Simulation summary

* a-GeAsSe (atomic ratio Ge:As:Se = 28:41:31): r2SCAN+rVV10 (remark: a learned potential made the glass) harmonic vibrational heat capacity per unit mass at 100 K 0.219 J/(g K), harmonic vibrational heat capacity per unit mass at 150 K 0.268 J/(g K), harmonic vibrational heat capacity per unit mass at 200 K 0.292 J/(g K), harmonic vibrational heat capacity per unit mass at 250 K 0.304 J/(g K), harmonic vibrational heat capacity per unit mass at 300 K 0.312 J/(g K), harmonic vibrational heat capacity per unit mass at 400 K 0.320 J/(g K)
* a-Y2Si2O7: r2SCAN+rVV10 (remark: a learned potential made the glass) harmonic vibrational heat capacity per unit mass at 500 K 0.668 J/(g K), harmonic vibrational heat capacity per unit mass at 600 K 0.700 J/(g K)
* a-Ti–Hf–Al–O (13 at.% Ti, 11.2 at.% Hf, 10.9 at.% Al and 64.9 at.% O): r2SCAN+rVV10 (remark: a learned potential made the glass) harmonic vibrational heat capacity per unit mass at 500 K 0.549 J/(g K), harmonic vibrational heat capacity per unit mass at 600 K 0.571 J/(g K)
* a-Hf–Zr–Al–Si–O (23.1 at.% Hf, 5.8 at.% Zr, 3.4 at.% Al, 1.7 at.% Si and 66.1 at.% O): r2SCAN+rVV10 (remark: a learned potential made the glass) harmonic vibrational heat capacity per unit mass at 500 K 0.377 J/(g K), harmonic vibrational heat capacity per unit mass at 600 K 0.390 J/(g K)
* a-Ti–Bi–O (25.5 at.% Ti, 9.4 at.% Bi and 65.1 at.% O): r2SCAN+rVV10 (remark: a learned potential made the glass) harmonic vibrational heat capacity per unit mass at 100 K 0.183 J/(g K), harmonic vibrational heat capacity per unit mass at 150 K 0.276 J/(g K), harmonic vibrational heat capacity per unit mass at 200 K 0.350 J/(g K), harmonic vibrational heat capacity per unit mass at 250 K 0.405 J/(g K), harmonic vibrational heat capacity per unit mass at 300 K 0.444 J/(g K), harmonic vibrational heat capacity per unit mass at 400 K 0.495 J/(g K)
* FeTaB amorphous alloy (atomic ratio Fe:Ta:B = 73:11:16): r²SCAN (remark: a learned potential made the glass) harmonic vibrational heat capacity per unit mass at 500 K 0.376 J/(g K), harmonic vibrational heat capacity per unit mass at 600 K 0.381 J/(g K)
* CoY amorphous alloy (atomic ratio Co:Y = 79:21): r²SCAN (remark: a learned potential made the glass) harmonic vibrational heat capacity per unit mass at 500 K 0.374 J/(g K), harmonic vibrational heat capacity per unit mass at 600 K 0.376 J/(g K)
* a-Al–Sn–In–O (14.8 at.% Al, 14.8 at.% Sn, 7.4 at.% In and 63 at.% O): r2SCAN+rVV10 (remark: a learned potential made the glass) harmonic vibrational heat capacity per unit mass at 500 K 0.542 J/(g K), harmonic vibrational heat capacity per unit mass at 600 K 0.564 J/(g K)
* a-Si–Ge–Nb–O (20.6 at.% Si, 8.5 at.% Ge, 3.6 at.% Nb and 67.3 at.% O): r2SCAN+rVV10 (remark: a learned potential made the glass) harmonic vibrational heat capacity per unit mass at 100 K 0.238 J/(g K), harmonic vibrational heat capacity per unit mass at 150 K 0.359 J/(g K), harmonic vibrational heat capacity per unit mass at 200 K 0.458 J/(g K), harmonic vibrational heat capacity per unit mass at 250 K 0.539 J/(g K), harmonic vibrational heat capacity per unit mass at 300 K 0.606 J/(g K), harmonic vibrational heat capacity per unit mass at 400 K 0.706 J/(g K)
* amorphous Fe56B24Y20: r²SCAN (remark: a learned potential made the glass) harmonic vibrational heat capacity per unit mass at 100 K 0.236 J/(g K), harmonic vibrational heat capacity per unit mass at 150 K 0.316 J/(g K), harmonic vibrational heat capacity per unit mass at 200 K 0.364 J/(g K), harmonic vibrational heat capacity per unit mass at 250 K 0.395 J/(g K), harmonic vibrational heat capacity per unit mass at 300 K 0.416 J/(g K), harmonic vibrational heat capacity per unit mass at 400 K 0.441 J/(g K)
* NiWTaB amorphous alloy (atomic ratio Ni:W:Ta:B = 50:17:8:25): r²SCAN (remark: a learned potential made the glass) harmonic vibrational heat capacity per unit mass at 500 K 0.301 J/(g K), harmonic vibrational heat capacity per unit mass at 600 K 0.306 J/(g K)
* ZrWAl amorphous alloy (atomic ratio Zr:W:Al = 54:28:18): r²SCAN (remark: a learned potential made the glass) harmonic vibrational heat capacity per unit mass at 100 K 0.156 J/(g K), harmonic vibrational heat capacity per unit mass at 150 K 0.192 J/(g K), harmonic vibrational heat capacity per unit mass at 200 K 0.208 J/(g K), harmonic vibrational heat capacity per unit mass at 250 K 0.218 J/(g K), harmonic vibrational heat capacity per unit mass at 300 K 0.223 J/(g K), harmonic vibrational heat capacity per unit mass at 400 K 0.228 J/(g K)
* a-Ti–Al–Ta–O (20.2 at.% Ti, 9.9 at.% Al, 4.1 at.% Ta and 65.7 at.% O): r2SCAN+rVV10 (remark: a learned potential made the glass) harmonic vibrational heat capacity per unit mass at 100 K 0.200 J/(g K), harmonic vibrational heat capacity per unit mass at 150 K 0.329 J/(g K), harmonic vibrational heat capacity per unit mass at 200 K 0.435 J/(g K), harmonic vibrational heat capacity per unit mass at 250 K 0.518 J/(g K), harmonic vibrational heat capacity per unit mass at 300 K 0.581 J/(g K), harmonic vibrational heat capacity per unit mass at 400 K 0.664 J/(g K)
* a-In–Si–Sn–O (28.6 at.% In, 7.2 at.% Si, 2.3 at.% Sn and 61.9 at.% O): r2SCAN+rVV10 (remark: a learned potential made the glass) harmonic vibrational heat capacity per unit mass at 100 K 0.173 J/(g K), harmonic vibrational heat capacity per unit mass at 150 K 0.252 J/(g K), harmonic vibrational heat capacity per unit mass at 200 K 0.313 J/(g K), harmonic vibrational heat capacity per unit mass at 250 K 0.359 J/(g K), harmonic vibrational heat capacity per unit mass at 300 K 0.393 J/(g K), harmonic vibrational heat capacity per unit mass at 400 K 0.438 J/(g K)
* amorphous Si75Zr25 oxynitride with 40% N: r2SCAN+rVV10 (remark: a learned potential made the glass) harmonic vibrational heat capacity per unit mass at 100 K 0.196 J/(g K), harmonic vibrational heat capacity per unit mass at 150 K 0.320 J/(g K), harmonic vibrational heat capacity per unit mass at 200 K 0.427 J/(g K), harmonic vibrational heat capacity per unit mass at 250 K 0.517 J/(g K), harmonic vibrational heat capacity per unit mass at 300 K 0.591 J/(g K), harmonic vibrational heat capacity per unit mass at 400 K 0.700 J/(g K)
* a-Al–Si–Y–O (28.6 at.% Al, 6.9 at.% Si, 3.1 at.% Y and 61.4 at.% O): r2SCAN+rVV10 (remark: a learned potential made the glass) harmonic vibrational heat capacity per unit mass at 100 K 0.224 J/(g K), harmonic vibrational heat capacity per unit mass at 150 K 0.381 J/(g K), harmonic vibrational heat capacity per unit mass at 200 K 0.518 J/(g K), harmonic vibrational heat capacity per unit mass at 250 K 0.631 J/(g K), harmonic vibrational heat capacity per unit mass at 300 K 0.721 J/(g K), harmonic vibrational heat capacity per unit mass at 400 K 0.847 J/(g K)
* a-Hf–Ti–Zr–O (26.3 at.% Hf, 4 at.% Ti, 3 at.% Zr and 66.7 at.% O): r2SCAN+rVV10 (remark: a learned potential made the glass) harmonic vibrational heat capacity per unit mass at 100 K 0.124 J/(g K), harmonic vibrational heat capacity per unit mass at 150 K 0.187 J/(g K), harmonic vibrational heat capacity per unit mass at 200 K 0.237 J/(g K), harmonic vibrational heat capacity per unit mass at 250 K 0.275 J/(g K), harmonic vibrational heat capacity per unit mass at 300 K 0.302 J/(g K), harmonic vibrational heat capacity per unit mass at 400 K 0.337 J/(g K)
* a-Zr–La–Hf–Ti–O (18.4 at.% Zr, 8 at.% La, 4.2 at.% Hf, 4.2 at.% Ti and 65.3 at.% O): r2SCAN+rVV10 (remark: a learned potential made the glass) harmonic vibrational heat capacity per unit mass at 500 K 0.472 J/(g K), harmonic vibrational heat capacity per unit mass at 600 K 0.486 J/(g K)